DFT results

LaZnC [C2/m]
functional: a learned potential, harmonic, at constant volume, without any electrons' part, on a structure that the potential relaxed and DFT didn't
harmonic phonon heat capacity at 298 K calculated with a machine-learned potential: 65.1 J/(mol K)

BaCoLaMg2 [P4/mmm]
functional: PBEsol+DMFT
electronic heat capacity coefficient: 8.880 mJ/(mol K²)

AlO3V [P21/m]
functional: r2SCAN+U
phonon contribution to the entropy (T = 50 K): 1.5 J/(mol K)
phonon contribution to the entropy (T = 100 K): 9.5 J/(mol K)
phonon contribution to the entropy (T = 200 K): 36.5 J/(mol K)
phonon contribution to the entropy (T = 298 K): 65.5 J/(mol K)
phonon contribution to the entropy (T = 600 K): 135.5 J/(mol K)
phonon contribution to the entropy (T = 1000 K): 195.0 J/(mol K)

S57Sb43 glass
functional: r2SCAN+rVV10
remark: a learned potential made the glass
S_vib at T = 300 K: 4.55 k_B per atom
zero point energy E_ZP: 31.1 meV per atom

H5Pu2 [I41/amd]
functional: r2SCAN
E above hull: 8 meV per atom
cohesive energy E_c: 3.20 eV/atom
DOS at the Fermi level: 0.44 per eV per atom
γ_bare: 7.28 mJ/(mol K²)
crystallographic density D_x: 10.8 g/cm3
heat of formation with spin-orbit effects included: -0.589 eV/atom

AgAu14Cu [Amm2]
functional: r2SCAN
E above hull: 19 meV per atom
cohesive energy E_c: 3.42 eV/atom
DOS at the Fermi level: 0.22 per eV per atom
γ_bare: 8.2 mJ/(mol K²)
crystallographic density D_x: 17.65 g/cm3
heat of formation with spin-orbit effects included: -0.007 eV/atom

GaHRbSb [P3m1]
functional: r2SCAN+rVV10
heat capacity C_v at 50 K: 38.4 J/(mol K)
heat capacity C_v at 100 K: 59.2 J/(mol K)
heat capacity C_v at 200 K: 72.4 J/(mol K)
heat capacity C_v at 298 K: 79.2 J/(mol K)
heat capacity C_v at 600 K: 89.6 J/(mol K)
heat capacity C_v at 1000 K: 95.2 J/(mol K)

Ag3BaSn [Imma]
functional: r2SCAN
E above hull: 99 meV per atom
cohesive energy E_c: 3.03 eV/atom
DOS at the Fermi level: 0.37 per eV per atom
γ_bare: 4.40 mJ/(mol K²)
crystallographic density D_x: 7.05 g/cm3
heat of formation with spin-orbit effects included: -0.250 eV/atom

TaMoS4 [Pc], sheet, 1 layer
functional: PBEsol+DMFT
electronic heat capacity coefficient: 5.964 mJ/(mol K²)

Ir2MoZn [P4/mmm]
functional: r2SCAN
E above hull: 6 meV per atom
cohesive energy E_c: 5.67 eV/atom
DOS at the Fermi level: 0.48 per eV per atom
γ_bare: 4.56 mJ/(mol K²)
crystallographic density D_x: 15.94 g/cm3
heat of formation with spin-orbit effects included: -0.318 eV/atom

Sc10Sb3Te3 [P-62m]
functional: r2SCAN
E above hull: 64 meV per atom
cohesive energy E_c: 4.37 eV/atom
DOS at the Fermi level: 0.49 per eV per atom
γ_bare: 18.6 mJ/(mol K²)
crystallographic density D_x: 5.45 g/cm3
heat of formation with spin-orbit effects included: -0.947 eV/atom

Ca2IrNi2 [C2/c]
functional: r2SCAN
E above hull: 69 meV per atom
cohesive energy E_c: 4.35 eV/atom
DOS at the Fermi level: 0.60 per eV per atom
γ_bare: 7.05 mJ/(mol K²)
crystallographic density D_x: 6.85 g/cm3
heat of formation with spin-orbit effects included: -0.229 eV/atom